Calculated properties

r2SCAN predicts that monoclinic BaAg2Zn3 [C2/m, #12] has an electrons per atom (filled shells, Ba 5p) of 6.0, a band centre from the Fermi level (filled shells, Ba 5p) of -14.09 eV, an electrons per atom (filled shells, Ag 4d) of 9.9, a band centre from the Fermi level (filled shells, Ag 4d) of -5.14 eV, an electrons per atom (filled shells, Zn 3d) of 10 and a band centre from the Fermi level (filled shells, Zn 3d) of -7.59 eV.

r2SCAN gives monoclinic Tl2NiNp3O12 [C2/m, #12] a site moments (Ni) of 1.59 μB.